formula, symmetry, case, functional, remark, result
BaMo3Se3, "P63/m, No. 176", "neutral molybdenum vacancy, Mo-rich chemical potentials", r2SCAN, -, defect formation energy (no ionic relaxation) 0.51 eV; ΔM_net 0.0 Bohr magnetons
NdScSi, "I4/mmm, No. 139", "neutral scandium vacancy, Sc-rich chemical potentials", r2SCAN, -, defect formation energy (no ionic relaxation) 2.35 eV; change in net magnetisation with 4f moments omitted -2.6 Bohr magnetons
ordered Ga0.5Al0.5Sb, "I-42d, No. 122", "neutral aluminum vacancy, Al-rich chemical potentials", r²SCAN+rVV10, -, defect formation energy (no ionic relaxation) 3.20 eV
anti-K2NiF4-type Ca4Bi2O, -, "neutral calcium vacancy, 4c position, (x, y, z) = (0, 0.5, 0), calcium-rich environment", r²SCAN+rVV10, -, defect formation energy (no ionic relaxation) 4.30 eV; ΔM_net 0.0 Bohr magnetons
Sr3Sc(BO3)3, "R-3, No. 148", "neutral oxygen vacancy, 18f position, fractional coordinates 0.03, 0.88, 0.14, oxygen-rich environment", r2SCAN, -, defect formation energy (no ionic relaxation) 6.74 eV; ΔM_net 0.0 Bohr magnetons
L12 Cu3Ag, "Pm-3m, No. 221", "neutral silver vacancy, Ag-rich chemical potentials", r2SCAN, -, defect formation energy (no ionic relaxation) 1.28 eV; ΔM_net 0.0 Bohr magnetons
B19 MoPt, -, "neutral molybdenum vacancy, Mo-rich chemical potentials", r2SCAN, -, defect formation energy (no ionic relaxation) 1.91 eV; ΔM_net 0.0 Bohr magnetons
FeCuSb, P4/nmm, "neutral Fe vacancy, Fe-rich", r2SCAN, -, defect formation energy (no ionic relaxation) 0.74 eV; ΔM_net -2.2 Bohr magnetons
iridarsenite (IrAs2), -, "neutral arsenic vacancy, lattice site 4e, (x, y, z) = (0.35, 0.63, 0.13), at the As-rich chemical potential", r2SCAN, -, defect formation energy (no ionic relaxation) 4.28 eV
SrAg3As2, "C2/m, No. 12", "neutral arsenic vacancy, Wyckoff position 4i (0.48, 0, 0.83), As-rich limit", r2SCAN, -, defect formation energy (no ionic relaxation) 1.37 eV; ΔM_net 0.0 Bohr magnetons
Dy6Mn23, "Fm-3m, No. 225", "neutral manganese vacancy, 32f position, fractional coordinates 0.12, 0.12, 0.12, manganese-rich environment", r2SCAN, -, defect formation energy (no ionic relaxation) 2.04 eV; change in net magnetisation with 4f moments omitted -5.2 Bohr magnetons
LaFe2AsN, "Cmcm, No. 63", "neutral lanthanum vacancy, La-rich chemical potentials", r2SCAN, -, defect formation energy (no ionic relaxation) 4.52 eV; ΔM_net 0.0 Bohr magnetons
PdSe2, C2/c, "neutral Se vacancy, Se-rich", r2SCAN, -, defect formation energy (no ionic relaxation) 2.28 eV; ΔM_net 0.0 Bohr magnetons
orthorhombic CuGeO3, "Pmma, No. 51", "neutral germanium vacancy, Ge-rich chemical potentials", r²SCAN+rVV10, -, defect formation energy (no ionic relaxation) 10.67 eV; ΔM_net 2 Bohr magnetons
ordered In0.75Al0.25P, "P-43m, No. 215", "neutral phosphorus vacancy, P-rich chemical potentials", r2SCAN, -, defect formation energy (no ionic relaxation) 3.85 eV; ΔM_net 1 Bohr magnetons
half-Heusler ScPtSb, -, "neutral antimony vacancy, Sb-rich chemical potentials", r2SCAN, ends as Pt on Sb's site beside a vacancy of Pt, defect formation energy (no ionic relaxation) 4.79 eV; ΔM_net 0.9 Bohr magnetons